{"compound": "Ag2HgI2Br2", "space_group": "C2", "method": "r²SCAN", "unit-cell volume (Z = 2) [Å³]": 491.4}
{"compound": "Mn2CoGa3", "space_group": "P4/mmm", "method": "r²SCAN", "unit-cell volume (Z = 1) [Å³]": 79.62}
{"compound": "Y3MnPd12", "space_group": "P4/mmm", "method": "r²SCAN", "unit-cell volume [Å³]": 265.8, "number of atoms in the cell": 16, "volume per atom [Å³]": 16.61}
{"compound": "CAuClSe", "space_group": "Cmcm", "method": "r²SCAN+D3(BJ)", "unit-cell volume [Å³]": 422.3, "number of atoms in the cell": 16}
{"compound": "Hf2SnN", "space_group": "R-3m", "method": "r²SCAN", "unit-cell volume (hexagonal axes) [Å³]": 201.6, "number of formula units Z": 3}
{"compound": "RbGaMo2O8", "space_group": "P-3m1", "method": "r²SCAN", "unit-cell volume [Å³]": 207.0, "number of atoms in the cell": 12}
{"compound": "perovskite KZnF3", "space_group": "Pm-3m", "method": "r²SCAN", "unit-cell volume [Å³]": 66.45, "number of atoms in the cell": 5}
{"compound": "CsAlS2", "space_group": "C2/c", "method": "GGA-PBEsol", "remark": "doubtful: two programs disagree under PBEsol", "unit-cell volume (16 atoms) [Å³]": 480.7}